Computed values

Formula & Symmetry & Method & Result \\
\hline
RbAg$_{2}$AuS$_{2}$ (rubidium silver gold sulfide) & C2/m & r2SCAN & conventional cell volume (12 atoms) 341.4 Å³ \\
CsCdSb (cesium cadmium antimonide) & P6$_{3}$/mmc & PBEsol+D3(BJ) & conventional cell volume (6 atoms) 220.2 Å³ \\
Al$_{2}$Te$_{3}$ (aluminum telluride) & Imm2 & PBEsol & conventional cell volume 312.8 Å³; number of atoms in the cell 10; volume per atom 31.28 Å³ \\
Ti-Mo-Al compound Ti$_{2}$MoAl$_{2}$ & P$\bar{1}$ & r2SCAN & conventional cell volume (Z = 1) 79.47 Å³; volume per atom 15.89 Å³ \\
ordered InTe$_{0.5}$Se$_{0.5}$ & P4mm & optB88-vdW & conventional cell volume 118.5 Å³; number of atoms in the cell 4 \\
PtGeS & Pca2$_{1}$ & PBEsol & conventional cell volume 201.1 Å³; number of formula units Z 4 \\
WTiV2O8 & Cmmm & LDA & conventional cell volume 240.8 Å³; number of atoms in the cell 24; volume per atom 10.03 Å³ \\
V5CrSi2 & P-4m2 & PBEsol & conventional cell volume 98.36 Å³; number of atoms in the cell 8 \\
Na2AgYBr6 & R3 & r²SCAN+rVV10 & conventional cell volume (hexagonal axes) 876.0 Å³; number of atoms in the cell 30 \\
In4Bi3Te & P4mm & r²SCAN+rVV10 & conventional cell volume 247.6 Å³; number of formula units Z 1 \\
TaGaAs (tantalum gallium arsenide) & P4/nmm & r2SCAN & conventional cell volume 101.2 Å³; number of formula units Z 2 \\
In$_{2}$O$_{3}$ (indium oxide) & R$\bar{3}$ & PBE+D3 & conventional cell volume (hexagonal axes, Z = 6) 419.6 Å³; volume per atom 13.99 Å³ \\
GaAlSb2 & P3m1 & LDA & conventional cell volume 112.3 Å³; number of atoms in the cell 4 \\
K$_{2}$TiN$_{2}$ (potassium titanium nitride) & P$\bar{3}$m1 & r²SCAN+rVV10 & conventional cell volume 90.75 Å³; number of atoms in the cell 5 \\
Mn2VO4 & C2/c & r2SCAN & conventional cell volume (28 atoms) 307.7 Å³ \\
Pt$_{2}$BeSi (platinum beryllium silicide) & Fm$\bar{3}$m & optB88-vdW & conventional cell volume (16 atoms) 212.1 Å³ \\